{"compound": "TaNbN2", "space_group": "Fmmm", "method": "DFT-PBEsol", "energy of formation [eV per atom]": -0.78}
{"compound": "orthorhombic Cd2PdLa(112)", "space_group": "Cmcm", "system": "outermost layer PdCd, subsurface LaCd", "method": "DFT (r2SCAN)", "work function [eV]": 3.58}
{"compound": "Mg6Ga5Sn", "space_group": "Immm", "method": "DFT (r2SCAN)", "mean Bader basin volume (Mg) [Å³]": 6.9, "mean Bader basin volume (Ga) [Å³]": 30.6, "mean Bader basin volume (Sn) [Å³]": 36.7}
{"compound": "monoclinic Hf3C2O", "space_group": "C2/m", "method": "DFT (r2SCAN)", "energy of formation [eV per atom]": -1.67}
{"compound": "SrNi2F6", "space_group": "P-31m", "method": "r2SCAN+U", "rms displacement along one axis at 0 K (Sr) [Å]": 0.042, "rms displacement along one axis at 0 K (Ni) [Å]": 0.042, "rms displacement along one axis at 0 K (F) [Å]": 0.065}
{"compound": "orthorhombic RhMgCa", "space_group": "Imma", "method": "DFT (r2SCAN)", "mean Bader charge (Ca) [e]": 1.24, "mean Bader charge (Mg) [e]": 1.28, "mean Bader charge (Rh) [e]": -2.52}
{"compound": "monoclinic C7H11N3O4", "space_group": "P21", "method": "r2SCAN+rVV10", "mean electron mass [electron masses]": 14.00}
{"compound": "monoclinic CuNa2F4", "space_group": "P21/c", "method": "hybrid DFT (HSE06)", "sizes of the largest moments within atomic spheres (Cu) [μB]": 0.81}